Calculated properties

* Zr2Al3, slab cut parallel to the (110) plane, about 9 Å thick ({210} on the underlying cubic axes), with Sn for the outermost Al: GGA-PBEsol work function Φ 3.76 eV
* Ba2Zn3 in Cmcm: r²SCAN number of 5p electrons per barium atom in filled states 6.0, E_F-referenced center of mass of the occupied Ba 5p partial DOS -14.20 eV, number of 3d electrons per zinc atom in filled states 10, E_F-referenced center of mass of the occupied Zn 3d partial DOS -7.38 eV
* a-Sc0.6La0.4O1.5/4H-SiC interface: r2SCAN with hybrid band edges (remark: a learned potential made the glass) valence band offset (barrier for holes) 1.817 eV
* CuAsSe2 in Pnma: r2SCAN+rVV10 abs(C_Q) for As 109 MHz, highest NQR transition frequency for As 54.8 MHz
* Sr3Ta2TiO9 in P-3m1, -2.4% uniaxial strain along [11-20]: PBEsol+DMFT largest persistent d-electron local moment in the paramagnet 0.248 μB, largest instantaneous d-shell magnetic moment 1.341 μB, ratio of the quasiparticle effective mass to the band mass 1.212
* Nb6PdAu in Pm-3, (312)-oriented surface: r²SCAN work function Φ 3.91 eV
* Sr16Ru15O48 in P-1: r²SCAN number of 4d electrons per ruthenium atom in filled states 5.8, E_F-referenced center of mass of the occupied Ru 4d partial DOS -4.29 eV, number of 2p electrons per oxygen atom in filled states 5.0, E_F-referenced center of mass of the occupied O 2p partial DOS -4.13 eV
* CoFeF4 in P2_1/c: HSE theoretical E_g 3.69 eV